LaYO3 [Ibca] / r²SCAN / mean linear thermal expansion (1000 K) 8.5 ppm/K / mean linear thermal expansion (1300 K) 8.6 ppm/K